GGA-PBEsol predicts that LiAgTa2O6 in R32 has a unit cell volume (hexagonal axes) of 341.7 Å³ and a number of formula units Z of 3.

r2SCAN+rVV10 gives KIF in I4/mmm a conventional cell volume (Z = 4) of 323.3 Å³.

PET-OMat-S (machine-learned potential) predicts that Hf4PbC2Se in P-6m2 has a unit-cell volume of 137.0 Å³, a number of atoms in the cell of 8 and a volume per atom of 17.13 Å³.

r²SCAN predicts that MnPtO4 in P2/m has a volume of the conventional unit cell of 60.00 Å³ and a number of formula units Z of 1.

r²SCAN predicts that Sr7PbMn4Sb4O24 in I-4 has a volume of the conventional unit cell (80 atoms) of 1000 Å³.

SOGGA gives Ce2Au2O2TeS in Imma a unit-cell volume (32 atoms) of 597.6 Å³.

MACE-MPA-0 (machine-learned potential) gives Cu2Ni2Zn4SiGe in P2/m a volume of the conventional unit cell of 141.9 Å³ and a number of atoms in the cell of 10.

r²SCAN predicts that hexagonal ZrRuAs has a conventional cell volume of 147.8 Å³, a number of formula units Z of 3 and a volume per atom of 16.43 Å³.

r²SCAN gives Cs2NaInF6 in Fm-3m a cell volume V (40 atoms) of 701.9 Å³ and a volume per atom of 17.55 Å³.

r²SCAN gives W4Co3B2 in Cmmm a unit cell volume (Z = 2) of 213.1 Å³.

GGA-PBEsol predicts that In3N2Sb in Imm2 has a cell volume V of 242.1 Å³, a number of formula units Z of 2 and a volume per atom of 20.18 Å³.

PBE+D3(BJ) predicts that Ta3MoS8 in Cm has a cell volume of 438.9 Å³ and a number of formula units Z of 2.

r2SCANh predicts that Au2InAlS2Se2 in C2 has a unit-cell volume of 398.5 Å³, a number of formula units Z of 2 and a volume per atom of 24.90 Å³.

DFT-LDA gives LaCuGa in P63/mmc a unit-cell volume (6 atoms) of 123.2 Å³ and a volume per atom of 20.54 Å³.

r²SCAN predicts that MgCd3S4 in P2_1/m has a unit cell volume (16 atoms) of 314.9 Å³.

GGA-PBEsol predicts that Cs3AuGe4 in Pmmn has a cell volume V (Z = 2) of 562.2 Å³.

r²SCAN predicts that Li4WO5 in I4 has a volume of the unit cell of 176.6 Å³ and a number of atoms in the cell of 20.

r²SCAN gives CuScSnS3 in P21/m a volume of the unit cell of 240.8 Å³, a number of atoms in the cell of 12 and a volume per atom of 20.07 Å³.

vdW-DF-cx gives SrMg2F6 in P-31m a unit-cell volume (Z = 1) of 125.3 Å³.

r²SCAN predicts that WMoGe2Si2 in Amm2 has a unit-cell volume of 170.5 Å³ and a number of atoms in the cell of 12.

N12 predicts that HfZrAsN in R3m has a volume of the conventional unit cell (hexagonal axes) of 178.5 Å³ and a number of formula units Z of 3.

vdW-DF-cx gives MgCdSe2 in P-4m2 a conventional cell volume of 219.0 Å³ and a number of formula units Z of 2.

GGA-PBE gives B4O5S in Cc a unit cell volume (40 atoms) of 852.4 Å³.

r²SCAN gives Mg3In5 in I4/mmm a volume of the unit cell (16 atoms) of 376.5 Å³.